DFT results

Compound & Symmetry & Method & Cell volume V (32 atoms) [Å³] \\
\hline
C4H8Li2N8O10 & P-1 & r2SCAN+rVV10 & 291.2 \\